{"compound": "CoAlCrBSe6", "space_group": "P3, no. 143", "method": "r2SCAN+rVV10", "remark": "the magnetic order is undecided", "magnetization M [μB/atom]": 0.29}
{"compound": "CeNi2Al3", "space_group": "P6/mmm, no. 191", "method": "r2SCAN0", "magnetization M [μB/atom]": 0.16}
{"compound": "Ag2Cu3Cl8", "space_group": "P-1, no. 2", "method": "r2SCAN meta-GGA", "magnetization M [μB/atom]": 0.00}
{"compound": "RbAg2FeV2O8", "space_group": "P-3, no. 147", "method": "r2SCAN+U", "magnetization M [μB/atom]": 0.00}
{"compound": "KTl2V3F12", "space_group": "R-3m, no. 166", "method": "r2SCAN+U", "magnetization M [μB/atom]": 0.33}
{"compound": "gadolinium orthosilicate", "space_group": "C2/c, no. 15", "method": "r2SCAN meta-GGA", "magnetization M [μB/atom]": 0.00}
{"compound": "CuFe2O4H", "space_group": "R-3m, no. 166", "method": "r2SCAN+rVV10", "magnetization M [μB/atom]": 0.00}
{"compound": "CuMn2As2O8", "space_group": "P-1", "system": "on the lattice of CuZn2As2O8", "method": "r2SCAN meta-GGA", "magnetization M [μB/atom]": 0.84}
{"compound": "CrIr", "space_group": "P4/mmm, no. 123", "system": "at the lattice parameters of VIr", "method": "MS2", "magnetization M [μB/atom]": 0.96}
{"compound": "Fe12V5O26(PO4)", "space_group": "C2, no. 5", "method": "r2SCAN+U", "magnetization M [μB/atom]": 0.00}
{"compound": "MgTiGe3O9", "space_group": "R-3, no. 148", "method": "r2SCAN meta-GGA", "magnetization M [μB/atom]": 0.00}
{"compound": "Ba2FePbS6", "space_group": "P4/mmm, no. 123", "method": "HSE06 hybrid DFT", "magnetization M [μB/atom]": 0.37}
{"compound": "LuNi5", "space_group": "P6/mmm, no. 191", "method": "r2SCAN+SOC", "magnetization M [μB/atom]": 0.31}
{"compound": "Ba7Al3N2", "space_group": "P2/m, no. 10", "method": "r2SCAN meta-GGA", "magnetization M [μB/atom]": 0.00}
{"compound": "Hf4Fe3Pt", "space_group": "Pmmm, no. 47", "system": "FM spin arrangement", "method": "AM05", "magnetization M [μB/atom]": 0.21}
{"compound": "NaLi2PuCl6", "space_group": "R3", "method": "r2SCAN+U", "magnetization M [μB/atom]": 0.50}